crystal	symmetry	case	expt.	theory	remark	result
C14H12Cl2N2O2Os	C2/c	-	-	r2SCAN+rVV10	-	E above hull 202 meV per atom; E$_{coh}$ per atom 5.17 eV per atom; volumetric mass density 2.28 g/cm^3; spin-orbit-corrected formation energy per atom -0.247 eV per atom
GaIrO4	I41md	(101) surface, ending in O over IrO2, O and Ir	-	r2SCAN meta-GGA	-	electron work function 6.22 eV
ZnInAsTe	R3m	-	-	r2SCAN+rVV10	-	maximum directional lattice thermal conductivity at 300 K from the Boltzmann transport equation with r2SCAN 13.14 W/mK
ScIrRuB$_2$	I-4m2, #119	-	-	HSE06 hybrid DFT	-	density of states within about 0.2 eV of the Fermi energy 0.168 states/eV per atom; G$_{Hill}$ 82.94 GPa; Young's modulus (Voigt–Reuss–Hill average) 204.8 GPa; elastic constant C$_{11}$ 361.0 GPa; elastic constant C$_{12}$ 136.3 GPa; elastic constant C$_{13}$ 93.39 GPa
Mg$_2$CuAu$_4$Sn	R-3m, #166	-	-	r2SCAN meta-GGA	-	average net Bader charge per Mg atom 1.64 e; average net Bader charge per Cu atom 0.29 e; average net Bader charge per Au atom -1.00 e; average net Bader charge per Sn atom 0.44 e
Hf3Zn2Al	P4/mmm	-	-	r2SCAN meta-GGA	-	shortest Hf–Zn bond length 2.86 Å; shortest Hf–Al bond length 2.94 Å
Sr$_4$MgTe$_5$	I4/mmm, #139	-	-	DFT (PBEsol)	-	Debye temperature from elastic constants 216.2 K
Mg$_2$NbN$_3$	C2/c, #15	vacant Nb site (Va$_\text{Nb}$)	-	HSE06 hybrid DFT	further charges may be stable	transition level (3+/+) above E$_v$ 0.96 eV; transition level (3+/+) below E$_c$ 1.35 eV; transition level (+/4-) above E$_v$ 1.64 eV; transition level (+/4-) below E$_c$ 0.67 eV
Cu$_2$NiWS$_5$	I-42m, #121	-	-	r2SCAN+rVV10	-	magnetic moment per atom 0.00 Bohr magnetons per atom
PuRuGaH$_2$	Cmcm, #63	-	-	r2SCAN meta-GGA	-	Pu 6d orbital occupancy per atom 2.4; Pu 6d-band center vs. E$_F$ (occupied states) -4.10 eV; Pu 5f orbital occupancy per atom 5.3; Pu 5f-band center vs. E$_F$ (occupied states) -1.24 eV; Ru 4d orbital occupancy per atom 7.3; Ru 4d-band center vs. E$_F$ (occupied states) -2.41 eV
EuYPb$_6$	P4/mmm, #123	-	-	r2SCAN meta-GGA	-	magnetic moment per atom 0.00 Bohr magnetons per atom
AgSc$_3$As$_2$Te$_2$	P-4m2, #115	keeping the AgIn$_3$As$_2$Te$_2$ lattice	-	r2SCAN meta-GGA	-	average nearest-neighbour interatomic distance 2.710 Å; mean distance between the scandium site and the 4 closest atoms 2.704 Å
ordered LaZr$_{0.5}$Ti$_{0.5}$Si	P-4m2, #115	-	-	MACE-MPA-0 (machine-learned potential)	-	volume per atom 23.1 A^3/atom
Na3UF7	Cm	-	Na3UF7 (tetragonal, I4/mmm): density = 4.49 g/cm³	r2SCAN+U	-	E above hull 50 meV per atom; volumetric mass density 4.37 g/cm^3
PtAs	P63/mmc	(10-10) surface, 10.1 Å film	-	r2SCAN+D3(BJ)	-	electron work function 4.94 eV
Ta$_5$Mo$_3$(110) surface	P4/mmm, #123	4.5 Å thin film	-	DFT (PBEsol)	-	specific surface energy 2.90 J m⁻²
K2Mg2SbP	P4mm	-	-	r2SCAN+rVV10 shifted to the HSE06 gap	-	long-wavelength limit of the optical refractive index n$_∞$ 2.57; electronic contribution to the dielectric constant 6.59; refractive index n (λ = 589 nm) 2.92; long-wavelength birefringence 0.041; double refraction for 589 nm light 0.066; direct absorption edge (α = 1 μm⁻¹) 2.01 eV
CuAl$_2$O$_4$ spinel	-	O vacancy migration, ion charge: -2, path: the easiest	-	r2SCAN on a learned potential's paths	-	diffusion energy barrier 0.64 eV
Sr$_{0.5}$Ba$_{0.5}$Bi$_2$Ta$_2$O$_9$	I4/mmm, #139	randomly mixed alloy	-	r2SCAN meta-GGA	The cell didn't keep the structure that is given, since the atoms of one kind of site moved 0.47 Å together, so its values are those of a distorted form	volume per atom 14.0 A^3/atom
Mg$_2$InVO$_6$	R3, #146	-	-	r2SCAN meta-GGA	-	Raman shift of the strongest line 265 cm^-1; percent of the area under the Raman spectrum due to the strongest band 20; differential Raman cross section per unit volume of the strongest line 760 ×10⁻⁹ per cm per sr; Raman efficiency (total) 3700 ×10⁻⁹ per cm per sr; mean ε$_∞$ 5.04
L21 ScCu$_2$Ga(110) surface	-	8.6 Å thin film	-	DFT (PBEsol)	-	specific surface energy 1.58 J m⁻²
rhombohedral BaTiO$_3$(11-20) on orthorhombic PtO$_2$(010), lattice match 3	-	-	-	r2SCAN+rVV10	-	work of separation per unit area 1.69 J m⁻²; shortest nearest-neighbor distance across the interface 2.00 Å; dipole potential step across the interface -1.96 eV
C$_8$H$_{20}$I$_4$N$_2$Pb	P2$_1$/c, #14	-	-	r2SCAN+rVV10	-	N 2p orbital occupancy per atom 3.7; band center ε_2p − E$_{VBM}$ of occupied N states -8.60 eV; H 1s orbital occupancy per atom 0.6; band center ε_1s − E$_{VBM}$ of occupied H states -5.89 eV; Pb 6s orbital occupancy per atom 2.0; band center ε_6s − E$_{VBM}$ of occupied Pb states -7.02 eV
BiRhCl$_6$	C2, #5	keeping the BiRhBr$_6$ lattice	-	r2SCAN+D3(BJ)	-	average nearest-neighbour interatomic distance 2.417 Å; avg. 1NN shell distance (Cl site) 2.368 Å